Computed values

Compound & Symmetry & System & Method & Result & experimental value \\
\hline
Cs2SeF6 & Fm-3m & temperature: 300 & self-consistent phonons (a learned potential corrected by PBEsol, on DFT's structure as the potential relaxed it when warm) & vibrational entropy at 300 K (SCPH, PBEsol-corrected ML potential) 342.9 J/(mol K); SCPH phonon stabilisation temperature with an interatomic potential corrected to PBEsol 0.0 K & - \\
AcNiO3 & Pm-3m & temperature: 300 & self-consistent phonons (a learned potential corrected by PBEsol, on DFT's structure as the potential relaxed it when warm) & vibrational entropy at 300 K (SCPH, PBEsol-corrected ML potential) 117.0 J/(mol K); SCPH phonon stabilisation temperature with an interatomic potential corrected to PBEsol 0.0 K & - \\
MgTi4C2S & P-6m2 & temperature: 300 & self-consistent phonons (a learned potential corrected by PBEsol, on DFT's structure as the potential relaxed it when warm) & vibrational entropy at 300 K (SCPH, PBEsol-corrected ML potential) 144.8 J/(mol K); SCPH phonon stabilisation temperature with an interatomic potential corrected to PBEsol 0.0 K & - \\
PbBr2 (plumbous bromide) & P4_2/mnm & temperature: 300 & self-consistent phonons (a learned potential corrected by PBEsol, on DFT's structure as the potential relaxed it when warm) & vibrational entropy at 300 K (SCPH, PBEsol-corrected ML potential) 168.9 J/(mol K) & PbBr2 (orthorhombic, Pnma): standard entropy 162 J/(mol K) \\
AcCl3 (actinium(III) chloride) & P6_3/m & temperature: 300 & self-consistent phonons (a learned potential corrected by PBEsol, on DFT's structure as the potential relaxed it when warm) & vibrational entropy at 300 K (SCPH, PBEsol-corrected ML potential) 146.8 J/(mol K); SCPH phonon stabilisation temperature with an interatomic potential corrected to PBEsol 0.0 K & - \\
fcc palladium monohydride (PdH) & - & temperature: 300 & self-consistent phonons (a learned potential corrected by PBEsol, on DFT's structure as the potential relaxed it when warm) & vibrational entropy at 300 K (SCPH, PBEsol-corrected ML potential) 44.2 J/(mol K) & - \\